DFT-r2SCAN predicts that Nb7AcBa2O17 [P2/m] (wavelength: 555, thickness: 200) has a color coordinate b* of 4, a CIELAB chroma C*ab of 4, an integrated solar absorptance A_sol of an optically flat surface of 71 %, a luminous transmittance in daylight (200 nm film) of 3 %, a width of the energy window where the principal components of Re ε differ in sign of 0.00 eV and a reflectance contrast between polarisations at 555 nm of 10 points. r2SCAN+rVV10 gives Ca2InN [Cmcm] (wavelength: 633, thickness: 10) a color coordinate b* of 3, a CIELAB chroma C*ab of 4, an integrated solar absorptance A_sol of an optically flat surface of 52 %, a luminous transmittance in daylight (10 nm film) of 41 %, a width of the energy window where the principal components of Re ε differ in sign of 1.19 eV and a reflectance contrast between polarisations at 633 nm of 25 points. DFT-PBEsol predicts that PdTe2 [Pa-3] (wavelength: 250, thickness: 10) has a color coordinate b* of 7, a CIELAB chroma C*ab of 7, an integrated solar absorptance A_sol of an optically flat surface of 35 %, a luminous transmittance in daylight (10 nm film) of 21 %, a width of the energy window where the principal components of Re ε differ in sign of 0.00 eV and a reflectance contrast between polarisations at 250 nm of 0 points. DFT-PBE predicts that PdAuAl4 [P4/mmm] (wavelength: 633, thickness: 10) has a color coordinate b* of -3, a CIELAB chroma C*ab of 36, an integrated solar absorptance A_sol of an optically flat surface of 26 %, a luminous transmittance in daylight (10 nm film) of 60 %, a width of the energy window where the principal components of Re ε differ in sign of 0.00 eV and a reflectance contrast between polarisations at 633 nm of 0 points. DFT-PBEsol predicts that Cd12Si23C23 [P3m1] (wavelength: 450, thickness: 10) has a color coordinate b* of 28, a CIELAB chroma C*ab of 28, an integrated solar absorptance A_sol of an optically flat surface of 38 %, a luminous transmittance in daylight (10 nm film) of 60 %, a width of the energy window where the principal components of Re ε differ in sign of 0.14 eV and a reflectance contrast between polarisations at 450 nm of 5 points. DFT-PBEsol predicts that Mo3Sb4Te2S6 [P-6m2] (wavelength: 633, thickness: 10) has a color coordinate b* of -3, a CIELAB chroma C*ab of 4, an integrated solar absorptance A_sol of an optically flat surface of 38 %, a luminous transmittance in daylight (10 nm film) of 23 %, a width of the energy window where the principal components of Re ε differ in sign of 1.15 eV and a reflectance contrast between polarisations at 633 nm of 2 points. DFT-PBEsol gives monoclinic MoO2 (wavelength: 633, thickness: 200) a color coordinate b* of 9, a CIELAB chroma C*ab of 19, an integrated solar absorptance A_sol of an optically flat surface of 56 %, a luminous transmittance in daylight (200 nm film) of 1 %, a width of the energy window where the principal components of Re ε differ in sign of 0.00 eV and a reflectance contrast between polarisations at 633 nm of 23 points.